[r²SCAN+rVV10] Cs2CdPdCl6 (I4/mmm, No. 139): unit cell volume (Z = 2) = 561.6 Å³
[PBE] HfO2 (Pbca, No. 61): cell volume V = 280.1 Å³, number of atoms in the cell = 24
[PBEsol] In2Ga3AlN6 (Cm, No. 8): volume of the conventional unit cell (Z = 2) = 298.6 Å³
[PBE+U] Ag3NiO3 (P42/mnm): unit cell volume (Z = 4) = 361.2 Å³, volume per atom = 12.90 Å³
[r2SCAN] Zn2SiO4-II: unit cell volume (Z = 4) = 318.3 Å³
[r²SCAN+rVV10] CaBiN (Pccm, No. 49): cell volume (12 atoms) = 249.2 Å³
[PBEsol] BaMg5P4 (P-3m1, No. 164): unit cell volume (Z = 1) = 217.8 Å³, volume per atom = 21.78 Å³
[PBEsol] KNaH4N2 (Pm, No. 6): volume of the unit cell = 94.90 Å³, number of atoms in the cell = 8